Task: estimate the r2SCAN result for CaTi₂N₃ [Immm].
Answer: ε″ (interband, 0.5 eV) 5.9, ε″ (interband, 0.75 eV) 9.3, ε″ (interband, 1 eV) 12, ε″ (interband, 1.25 eV) 8.0, ε″ (interband, 1.5 eV) 8.1 and ε″ (interband, 2 eV) 4.9

Task: estimate the r2SCAN result for Sr2Rh2Ga3 [C2/m].
Answer: ε″ (interband, 3 eV) 12 and ε″ (interband, 5 eV) 5.0

Task: estimate the r2SCAN result for YZrGa₄ [Immm].
Answer: ε″ (interband, 3 eV) 18 and ε″ (interband, 5 eV) 13

Task: estimate the r2SCAN result for Sc8Ni2Ir [C2/m].
Answer: ε″ (interband, 0.5 eV) 46, ε″ (interband, 0.75 eV) 36, ε″ (interband, 1 eV) 26, ε″ (interband, 1.25 eV) 22, ε″ (interband, 1.5 eV) 21 and ε″ (interband, 2 eV) 17